| Crystal | Space group | Functional | Volume of the conventional unit cell [Å³] | Number of atoms in the cell |
|---|---|---|---|---|
| RbLiCrO4 | #159 | PET-MAD-S 1.6 (machine-learned potential) | 228.4 | 14 |